DFT (r2SCAN) run on Sc2CrFeSi2 [P21/m] finished: magnetic moment per formula unit = 0.00 μB
r2SCAN+rVV10 run on SrZn2Sb2 [P-3m1] finished: total magnetic moment = 0.00 μB/formula unit
DFT (r2SCAN) run on Fe5Pt3 [P4/mmm] finished: net magnetic moment = 16.18 μB/formula unit
DFT-PBEsol run on Co2Au6Ni [Fmmm] (remark: another spin order may be lower) finished: total spin moment = 3.97 μB/formula unit
MS2 run on C15 ZrCr2 [Fd-3m] finished: total magnetic moment = 0.00 μB/formula unit
DFT (r2SCAN) run on Ni5Ir4 [I4/mmm] finished: magnetic moment = 4.09 μB/formula unit
DFT (r2SCAN) run on Mn6SiBC2 [C2/m] finished: total spin moment per formula unit = 14.65 μB
HSE12s run on HfMoSn2Se8 [C2/m] (remark: not the ground state) finished: total spin moment = 1.90 μB/formula unit